Computed values

crystal & symmetry & case & theory & remark & result \\
\hline
Ba$_{7}$In$_{13}$ & P$\bar{3}$m1, No. 164 & - & r2SCAN meta-GGA & - & plasma energy ħω_p 3.24 eV; rms band velocity at the Fermi level 5.38 ×10⁵ m/s; resistivity–mean free path product (ρλ) 27.9 ×10⁻¹⁶ Ω m²; smallest intraband plasma frequency 2.07 eV; maximum plasma frequency 3.69 eV; ρ$_{0λ}$ along the best axis 22.8 ×10⁻¹⁶ Ω m² \\
C$_{4}$H$_{6}$FKN$_{2}$O$_{6}$S & P$\bar{1}$, No. 2 & free carriers (electrons) & HSE06 with spin–orbit coupling & The electrons are so heavy that they may hop rather than move in bands, which the calculation assumes & highest power factor normalised by the relaxation time at room temperature 3.5 ×10¹⁰ W/(m K² s); highest power factor normalised by the relaxation time at 600 K 2.7 ×10¹⁰ W/(m K² s); highest power factor normalised by the relaxation time at 900 K 2.0 ×10¹⁰ W/(m K² s) \\